Calculated properties

r²SCAN run on monoclinic AgHg(SO4)2 (space group C2/m) finished: effective mass of electrons along the crystallographic b axis = 2.6 m_e, electron effective mass me* at 19° to [101] = 17 m_e, electron effective mass me* at 11° to [10−1] = 33 m_e
r2SCAN+rVV10 run on monoclinic C15H12BrClN2O3 (space group Cc) finished: effective mass of electrons along the crystallographic b axis = 0.96 m_e, electron effective mass at 2° from the normal to the bc plane = 2.2 m_e
r2SCAN+rVV10 run on orthorhombic CS2 (carbon bisulfide) (space group Cmce) finished: c-axis electron effective mass = 0.67 m_e, electron effective mass along [100] = 2.1 m_e, effective mass of electrons along the crystallographic b axis = 6.6 m_e
r²SCAN run on orthorhombic Ca11InP9 (space group Iba2) finished: effective mass of electrons along the crystallographic b axis = 0.97 m_e, c-axis electron effective mass = 1.4 m_e, electron effective mass along [100] = 23 m_e
r2SCAN+rVV10 run on K3CeBi2S6 (space group C2/m) finished: electron effective mass along [100] = 0.79 m_e, effective mass of electrons along the crystallographic b axis = 0.81 m_e, conduction-band effective mass normal to the (001) plane = 48 m_e
r²SCAN run on monoclinic MgZr2F10 (space group C2/c) finished: effective mass mn* for electrons 3° away from the a axis = 2.7 m_e, electron m* at 3° relative to the a–b plane normal = 7.5 m_e
r2SCAN+rVV10 run on orthorhombic EuBi3O4Cl4 (space group Pmm2) finished: electron effective mass along [100] = 4.3 m_e, c-axis electron effective mass = 25 m_e, effective mass of electrons along the crystallographic b axis = 37 m_e
r2SCAN+U run on Cs2MnZr3O8 (space group R3m) finished: effective mass of conduction electrons within the a–b plane = 1.6 m_e, c-axis electron effective mass = 37 m_e
r2SCAN+rVV10 run on MgHgSe2 (space group Pmn21) finished: electron effective mass along [100] = 0.11 m_e, effective mass of electrons along the crystallographic b axis = 0.14 m_e, c-axis electron effective mass = 0.15 m_e
r2SCAN+rVV10 run on CaTbInBr6 (space group P-31c) finished: effective mass of conduction electrons within the a–b plane = 1.4 m_e, c-axis electron effective mass = 0.94 m_e
r2SCAN+U run on YMnGeO5 (space group P-1) finished: effective electron mass at 8° to the c direction = 1.2 m_e, electron effective mass at 23° from the normal to the ac plane = 9.9 m_e
r²SCAN run on SrCoGe (space group Pnma) finished: electron effective mass along [100] = 1.4 m_e, c-axis electron effective mass = 1.5 m_e, effective mass of electrons along the crystallographic b axis = 1.9 m_e
r2SCAN+rVV10 run on triclinic C20H22Mo2N2O8 (space group P-1) finished: effective electron mass at 13° to the c direction = 2.9 m_e, electron effective mass at 13° from the normal to the ac plane = 18 m_e
r²SCAN run on monoclinic LaTaN3 (space group C2/m) finished: electron effective mass at 20° from the normal to the bc plane = 0.53 m_e, effective mass of electrons along the crystallographic b axis = 0.68 m_e, effective electron mass at 20° to the c direction = 0.78 m_e
r2SCAN+rVV10 run on Rb3Tb2TmTe6 (space group C2/m) finished: effective mass of electrons along the crystallographic b axis = 0.41 m_e, electron effective mass along [100] = 0.41 m_e, conduction-band effective mass normal to the (001) plane = 0.71 m_e
r²SCAN run on monoclinic CaGdAgS3 (space group C2/m) finished: effective mass of electrons along the crystallographic b axis = 0.34 m_e, c-axis electron effective mass = 0.37 m_e, effective electron mass along a* = 1.3 m_e